La12Ni6Pb (Im-3) | r2SCAN meta-GGA | net moment per formula unit 0.00 μB
MnZrF6 (R-3) | DFT-LDA (remark: other calculations of this phase find no net moment) | net moment per formula unit 5.00 μB
6H-strontium manganite (No. 194) | HSE06 hybrid DFT | net moment per formula unit 0.00 μB
Fe₂AgIn₃ (No. 123) | PBEsol+SOC (remark: another spin order may be lower) | net moment per formula unit 4.10 μB
K₂TeI₄ (No. 123) | r2SCAN meta-GGA | net moment per formula unit 0.00 μB
HoZrPt (No. 189) | r2SCAN meta-GGA (remark: 4f moments left out) | net moment per formula unit 0.00 μB
mercury(II) thiocyanate (No. 12) | r²SCAN+D4 | net moment per formula unit 0.00 μB
nickel orthoborate (No. 58) | HSE06 hybrid DFT | net moment per formula unit 0.00 μB
TiGeF₆ (No. 146) | r2SCAN meta-GGA | net moment per formula unit 0.00 μB
Gd₄BiSbN₄ (No. 123) | DFT (PBEsol) (remark: another spin order may be lower) | net moment per formula unit 24.68 μB
Cs2LiMnH6 (P-3m1) | DFT (PBEsol) (remark: other calculations of this phase find no net moment) | net moment per formula unit 2.0 μB
Ca2MnS3 (P-3m1) | DFT (PBEsol) (remark: not the ground state) | net moment per formula unit 5.00 μB
IrAu₂Zn₃ (No. 38) | r2SCAN meta-GGA | net moment per formula unit 0.00 μB
Nb₃Mo₂Ru₂Ga₂ (No. 139) | DFT (PBEsol) | net moment per formula unit 0.00 μB
cubic perovskite potassium cobalt fluoride | PBE+U (remark: in its own antiferromagnetic order) | net moment per formula unit 0.00 μB
Mn₂NiAs (No. 216) | optPBE-vdW (remark: another spin order may be lower) | net moment per formula unit 4.26 μB
Lu₂Co₃Ga₉ (No. 63) | DFT (PBE) | net moment per formula unit 0.00 μB
Ge₄Se₃S (No. 166) | r²SCAN+rVV10 | net moment per formula unit 0.00 μB
Nb₆HgIn (No. 200) | DFT (PBEsol) | net moment per formula unit 0.00 μB
RbNbB2O6 (Pmn21) | r²SCAN+rVV10 | net moment per formula unit 0.00 μB
Be₂Os(CN)₆ (No. 1) | r²SCAN+rVV10 | net moment per formula unit 0.00 μB
FeNbMoO₇ (No. 146) | r2SCAN meta-GGA | net moment per formula unit 0.00 μB
MnGeS₂ (No. 12) | r2SCAN meta-GGA | net moment per formula unit 0.00 μB
YInSe₂ (No. 166) | r²SCAN+rVV10 | net moment per formula unit 0.00 μB
FeCo2Rh (C2/m) | v2-sregTM (remark: another spin order may be lower) | net moment per formula unit 6.93 μB
AuBe (Pm-3m) | DFT (PBE) | net moment per formula unit 0.00 μB
stannite-type Cu₂FeGeSe₄ | r2SCAN meta-GGA | net moment per formula unit 0.00 μB
Ta₃S₂ (No. 13) | r2SCAN meta-GGA | net moment per formula unit 0.00 μB
VCu₅ (No. 65) | HSE06 hybrid DFT (remark: not the ground state; doubtful: the cell isn't fully relaxed) | net moment per formula unit 2.9 μB
Ni₃Fe (No. 139) | r2SCAN meta-GGA | net moment per formula unit 5.09 μB
Ti₉O (No. 12) | DFT (PBE) | net moment per formula unit 0.00 μB
Ag₃MnF₇ (No. 8) | r2SCAN meta-GGA (remark: other calculations of this phase find no net moment) | net moment per formula unit 3.00 μB